When C14 Laves phase TaFe$_{2}$ is calculated with revPBE+D3, the formation energy is -0.24 eV per atom. Measurements on it find a formation enthalpy of -57.8 kJ/mol.